## monoclinic Sn4Au2Cu [C2/m]
r²SCAN results
L*: 90
CIELAB a*: 0.00
CIELAB b*: 3
CIELAB chroma C*: 3

## tetragonal SnZnIr2 [I4/mmm]
r²SCAN results
L*: 74
CIELAB a*: 4
CIELAB b*: 6
CIELAB chroma C*: 7

## orthorhombic Ni2GeP [Pnma]
r²SCAN results
L*: 80
CIELAB a*: 1
CIELAB b*: 7
CIELAB chroma C*: 7

## tetragonal Cu4RhSc5 [P4/mmm]
r²SCAN results
L*: 69
CIELAB a*: 7
CIELAB b*: 12
CIELAB chroma C*: 13

## orthorhombic Ag2Sr5N [Fmmm]
r²SCAN+rVV10 results
L*: 64
CIELAB a*: 9
CIELAB b*: -4
CIELAB chroma C*: 9

## Ca8PdIn2 [C2/m]
r²SCAN results
L*: 79
CIELAB a*: 0.00
CIELAB b*: 4
CIELAB chroma C*: 4

## W2Ru5GaB2 [P4/mbm]
r²SCAN results
L*: 78
CIELAB a*: 1
CIELAB b*: 1
CIELAB chroma C*: 1

## rhombohedral Ga4RhNi3 [R3]
r²SCAN results
L*: 77
CIELAB a*: -2
CIELAB b*: 3
CIELAB chroma C*: 3

## tetragonal RhNiNb2 [P4/mmm]
r²SCAN results
L*: 84
CIELAB a*: 2
CIELAB b*: 7
CIELAB chroma C*: 7

## TaCr3Ga2C2 [P3m1]
r²SCAN results
L*: 77
CIELAB a*: -1
CIELAB b*: 4
CIELAB chroma C*: 4

## tetragonal RhWTa2 [P4/mmm]
r²SCAN results
L*: 85
CIELAB a*: -1
CIELAB b*: 4
CIELAB chroma C*: 4

## tetragonal AlV2Ti2 [I4/mmm]
r²SCAN results
L*: 80
CIELAB a*: -1
CIELAB b*: 4
CIELAB chroma C*: 4

## monoclinic BiLa6Se3S2 [C2/m]
r²SCAN+rVV10 results
L*: 54
CIELAB a*: -10
CIELAB b*: -2
CIELAB chroma C*: 10

## Sc4CuAu2Zn [R-3m]
r²SCAN results
L*: 65
CIELAB a*: 8
CIELAB b*: -1
CIELAB chroma C*: 8

## orthorhombic NiHfB4 [Pbam]
r²SCAN results
L*: 72
CIELAB a*: 1
CIELAB b*: 7
CIELAB chroma C*: 7

## hexagonal CuLaGe [P-6m2]
r²SCAN results
L*: 71
CIELAB a*: 0.00
CIELAB b*: 1
CIELAB chroma C*: 1

## triclinic Al3Zn4 [P-1]
r²SCAN results
L*: 89
CIELAB a*: 1
CIELAB b*: -8
CIELAB chroma C*: 8

## NbAu [Cmme]
r²SCAN results
L*: 80
CIELAB a*: 2
CIELAB b*: -1
CIELAB chroma C*: 3